At the DFT-PBE level, RuB2 [Pmmn] shows a unit cell volume of 54.23 Å³, a number of formula units Z of 2 and a volume per atom of 9.038 Å³. At the PBE+D3(BJ) level, arsenic triiodide [#148] shows a cell volume (hexagonal axes) of 868.9 Å³, a number of atoms in the cell of 24 and a volume per atom of 36.20 Å³. According to PET-OMat-S (machine-learned potential), strontium zinc oxide [#123] has a unit cell volume of 57.12 Å³ and a number of formula units Z of 1. According to DFT (r2SCAN), Ti2NiPd9 [P4/mmm] has a conventional cell volume (12 atoms) of 175.2 Å³ and a volume per atom of 14.60 Å³. At the DFT (r2SCAN) level, V4Ru5Zn [P4/mmm] shows a unit cell volume of 133.8 Å³ and a number of atoms in the cell of 10. At the DFT-PBEsol level, Sn3Co2Fe2Cu2Ge [#25] shows a unit cell volume of 144.1 Å³ and a number of atoms in the cell of 10. At the r²SCAN+rVV10 level, AgCs2Br4 [#139] shows a unit cell volume of 1013 Å³, a number of formula units Z of 4 and a volume per atom of 36.18 Å³. According to DFT (r2SCAN), Sc4PS3 [#221] has a unit cell volume of 143.4 Å³ and a number of atoms in the cell of 8.